Computed values

silicon-arsenic-tellurium-selenium glass (18 at.% Si, 19 at.% As, 18 at.% Te and 45 at.% Se) by r2SCAN+rVV10 (remark: a learned potential made the glass; its conductivities tend to be high) → Cahill minimum lattice thermal conductivity at 300 K 0.25 W m⁻¹ K⁻¹, Cahill-Pohl minimum thermal conductivity at high temperature 0.26 W m⁻¹ K⁻¹, longitudinal sound speed cL 2.21 km/s, shear wave velocity 1.21 km/s
Zn₂₈.₃In₁₁Ga₆.₄O₅₄.₃ glass by r2SCAN+rVV10 (remark: a learned potential made the glass) → Cahill minimum lattice thermal conductivity at 300 K 0.93 W m⁻¹ K⁻¹, Cahill-Pohl minimum thermal conductivity at high temperature 1.0 W m⁻¹ K⁻¹, longitudinal sound speed cL 5.06 km/s, shear wave velocity 2.46 km/s
In₂₆.₄Sn₁₁.₃O₆₂.₃ glass by r2SCAN+rVV10 (remark: a learned potential made the glass) → Cahill minimum lattice thermal conductivity at 300 K 0.88 W m⁻¹ K⁻¹, Cahill-Pohl minimum thermal conductivity at high temperature 0.98 W m⁻¹ K⁻¹, longitudinal sound speed cL 4.90 km/s, shear wave velocity 2.48 km/s
Sn₂₇.₃In₄.₈Si₂O₆₅.₉ glass by r2SCAN+rVV10 (remark: a learned potential made the glass) → Cahill minimum lattice thermal conductivity at 300 K 0.93 W m⁻¹ K⁻¹, Cahill-Pohl minimum thermal conductivity at high temperature 1.0 W m⁻¹ K⁻¹, longitudinal sound speed cL 5.08 km/s, shear wave velocity 2.60 km/s